DFT results

[r2SCAN meta-GGA] orthorhombic CaCu2Sn2 (Cmcm): calculated density = 6.293 g/cm3, mean nearest-neighbour distance = 2.729 angstrom, lattice parameter a = 6.292 angstrom, unit-cell parameter b = 6.196 angstrom, c-axis lattice parameter = 10.95 angstrom, shortest distance between tin and a neighbouring atom = 2.576 angstrom
[DFT (PBEsol)] Tl2Cu5Te5 (Cmcm): calculated density = 7.96 g/cm3, energy relative to competing phases = 6 meV atom⁻¹, D(EF) = 0.23 per eV per atom
[r2SCAN meta-GGA] orthorhombic Sr4Ga3Ge (Pmm2): calculated density = 4.29 g/cm3, energy relative to competing phases = 39 meV atom⁻¹, atomization energy per atom = 3.00 eV atom⁻¹, D(EF) = 0.70 per eV per atom
[r2SCAN+rVV10] glassy P12Se88 (remark: a learned potential made the glass): mass density (ρ) = 4.005 g/cm3, tensile modulus = 12.411 GPa, mean coordination number ⟨r⟩ = 2.123, mean bond distance = 2.330 angstrom, formation energy E_f = 0.070 eV atom⁻¹
[r2SCAN meta-GGA] hexagonal ScTaN2 (P6_3/mmc): calculated density = 9.83 g/cm3, energy relative to competing phases = -77 meV atom⁻¹, atomization energy per atom = 7.26 eV atom⁻¹, D(EF) = 0.01 per eV per atom
[r2SCAN+rVV10] glassy As39Te61: mass density (ρ) = 5.435 g/cm3, mean coordination number ⟨r⟩ = 2.500, mean bond distance = 2.673 angstrom, formation energy E_f = 0.118 eV atom⁻¹
[r2SCAN+rVV10] orthorhombic HfP2S6 (Fdd2): calculated density = 3.06 g/cm3
[r2SCAN meta-GGA] cubic AuSbSn (F-43m): calculated density = 9.290 g/cm3, mean nearest-neighbour distance = 2.939 angstrom, lattice parameter a = 6.788 angstrom, average distance from the Sb site to its 4 nearest neighbors = 2.939 angstrom
[r2SCAN+rVV10] chalcopyrite BeSiAs2: calculated density = 4.13 g/cm3, energy relative to competing phases = -118 meV atom⁻¹, atomization energy per atom = 4.00 eV atom⁻¹
[r2SCAN meta-GGA] tetragonal Mg4ThN4 (I4/m): calculated density = 5.49 g/cm3, energy relative to competing phases = 72 meV atom⁻¹, atomization energy per atom = 4.64 eV atom⁻¹
[r2SCAN+rVV10] glassy (TiO2)0.79(PbO)0.21 (remark: a learned potential made the glass): mass density (ρ) = 5.12 g/cm3
[r2SCAN meta-GGA] tetragonal SrFeRhP2 (I-4m2): calculated density = 5.65 g/cm3
[r2SCAN+rVV10] glassy Si0.95B0.05O0.067N1.272 (remark: a learned potential made the glass): mass density (ρ) = 2.99 g/cm3
[r2SCAN+rVV10] amorphous Sb19Te42Se39 (remark: a learned potential made the glass): mass density (ρ) = 5.379 g/cm3, tensile modulus = 18.877 GPa, mean coordination number ⟨r⟩ = 2.370, mean bond distance = 2.699 angstrom, formation energy E_f = -0.013 eV atom⁻¹
[r2SCAN meta-GGA] hexagonal Hf2BTe (P6_3/mmc): calculated density = 11.00 g/cm3, energy relative to competing phases = -27 meV atom⁻¹, atomization energy per atom = 6.16 eV atom⁻¹, D(EF) = 0.47 per eV per atom
[r2SCAN+rVV10] glassy 67Al2O3·17Y2O3·11.3SiO2·4.7P2O5 (remark: a learned potential made the glass): mass density (ρ) = 3.526 g/cm3, tensile modulus = 129.334 GPa, ⟨CN_cation⟩ = 4.848, mean bond distance = 1.910 angstrom, formation energy E_f = -3.288 eV atom⁻¹
[r2SCAN meta-GGA] Mn13Pd7Zn (Imm2): calculated density = 8.21 g/cm3, energy relative to competing phases = 25 meV atom⁻¹, atomization energy per atom = 3.79 eV atom⁻¹, D(EF) = 0.55 per eV per atom
[DFT-LDA] rhombohedral NaMo6Se8 (R-3): calculated density = 6.95 g/cm3, energy relative to competing phases = 31 meV atom⁻¹, D(EF) = 0.60 per eV per atom
[r2SCAN meta-GGA] cubic NaCaBi (F-43m): calculated density = 4.31 g/cm3, energy relative to competing phases = 12 meV atom⁻¹, atomization energy per atom = 2.64 eV atom⁻¹
[r2SCAN+rVV10] glassy (HfO2)0.65(ZrO2)0.35 (remark: a learned potential made the glass): mass density (ρ) = 7.969 g/cm3, tensile modulus = 140.529 GPa, ⟨CN_cation⟩ = 6.315, mean bond distance = 2.110 angstrom, formation energy E_f = -3.691 eV atom⁻¹
[r2SCAN meta-GGA] orthorhombic ZrCuSb2 (Pmmn): calculated density = 7.74 g/cm3, energy relative to competing phases = 101 meV atom⁻¹, atomization energy per atom = 4.04 eV atom⁻¹, D(EF) = 0.44 per eV per atom
[r2SCAN meta-GGA] Co15AgB16 (Cm): calculated density = 7.75 g/cm3, energy relative to competing phases = 93 meV atom⁻¹, atomization energy per atom = 5.58 eV atom⁻¹, D(EF) = 0.21 per eV per atom
[a learned potential] glassy 74.2SiO2·18.2Y2O3·7.5Sc2O3: mass density (ρ) = 3.315 g/cm3, atom density = 73.000 atoms/nm³, ⟨CN_cation⟩ = 4.932
[r2SCAN meta-GGA] orthorhombic Ni2Fe3AlO8 (Imma): calculated density = 5.18 g/cm3, energy relative to competing phases = 31 meV atom⁻¹, atomization energy per atom = 5.38 eV atom⁻¹
[r2SCAN meta-GGA] Zr4ZnC2 (Cmcm): calculated density = 6.56 g/cm3, energy relative to competing phases = 33 meV atom⁻¹, atomization energy per atom = 6.33 eV atom⁻¹, D(EF) = 0.46 per eV per atom
[r2SCAN+rVV10] glassy 62.4HfO2·17.6Ta2O5·20TiO2 (remark: a learned potential made the glass): mass density (ρ) = 8.185 g/cm3, tensile modulus = 126.234 GPa, ⟨CN_cation⟩ = 6.151, mean bond distance = 2.050 angstrom, formation energy E_f = -3.427 eV atom⁻¹
[r2SCAN meta-GGA] cubic BaO (F-43m): calculated density = 4.90 g/cm3, energy relative to competing phases = 95 meV atom⁻¹, atomization energy per atom = 5.10 eV atom⁻¹ [lab value: BaO (Fm-3m): cohesive energy = 235 kcal/mol, or 5.095 eV per atom; BaO (rock salt, Fm-3m): density = 6.001 g/cm³ (296 K, X-ray density)]
[r2SCAN+rVV10] orthorhombic K2Se3 (Cmc2_1): calculated density = 3.50 g/cm3, energy relative to competing phases = -40 meV atom⁻¹, atomization energy per atom = 2.95 eV atom⁻¹ [lab value: density = 3.31 g/cm³ (directly measured, not X-ray density)]
[r2SCAN meta-GGA] hexagonal CuScS2 (P6_3mc): calculated density = 3.95 g/cm3, energy relative to competing phases = -28 meV atom⁻¹, atomization energy per atom = 4.95 eV atom⁻¹
[r2SCAN meta-GGA] orthorhombic La2Ru5B4 (Fmmm): calculated density = 8.68 g/cm3, energy relative to competing phases = 44 meV atom⁻¹, atomization energy per atom = 6.32 eV atom⁻¹, D(EF) = 0.61 per eV per atom
[r2SCAN meta-GGA] Sc2ZnS (Cmcm): calculated density = 4.20 g/cm3, energy relative to competing phases = 20 meV atom⁻¹, D(EF) = 0.59 per eV per atom
[r2SCAN+rVV10] tetragonal SO2F2 (P4_12_12): calculated density = 2.40 g/cm3, energy relative to competing phases = -81 meV atom⁻¹, atomization energy per atom = 3.74 eV atom⁻¹